Task: estimate the r2SCAN result for the (110) surface of Zr2Pd3Cu (space group P4mm) (ending in Zr2Pd3Cu over Zr2Pd3Cu).
Answer: vertical relaxation of surface zirconium (negative towards the centre of the slab) -0.01 Å and vertical relaxation of surface copper (negative towards the centre of the slab) -0.09 Å

Q: What does HSE06 give for a neutral oxygen vacancy in hexagonal OSc$_3$Zn (space group P6$_3$/m, #176) (30-atom cell, from the pure elements) (remark: doubtful: it includes the strain energy of another functional's geometry)?
A: The energy of formation is 6.04 eV.

Task: estimate the HSEsol result for LuCoC2 (space group Amm2).
Answer: formation energy from the elements -0.26 eV per atom

Q: What does r2SCAN+rVV10 with HSE06 band edges give for V vacancy in Ag3VSe3S (space group R3m)?
A: The trap level E$_t$ − E$_v$ (+1/−1) is 0.45 eV, the trap depth E$_c$ − E$_t$ (+1/−1) is 1.10 eV, the trap level E$_t$ − E$_v$ (−1/−2) is 1.05 eV and the trap depth E$_c$ − E$_t$ (−1/−2) is 0.50 eV.

Q: What does r2SCAN give for rhombohedral AlIr$_3$Y$_2$ (space group R$\bar{3}$m, #166)?
A: The incompressibility is 172 GPa.

Q: What does r2SCAN give for tetragonal BaIn$_2$Y (space group P4/mmm, #123)?
A: The ε′(633 nm) is -6.7 and the Im(ε) at 633 nm is 24.

Task: estimate the r2SCAN+rVV10 result for the (1$\bar{1}$1) surface plane of triclinic Cs$_8$Cu$_{16}$IrSe$_{32}$V$_7$ (space group P1, #1).
Answer: surface formation energy 0.22 J/m²

Q: What does r2SCAN+D3(BJ)-ATM give for SrZrSO6 (space group P312)?
A: The calculated E$_g$^dir is 2.904 eV.